Computed values

* monoclinic intermetallic Fe4CoGa (Cm): HSE06 unit cell volume 150.2 Å³, number of formula units Z 2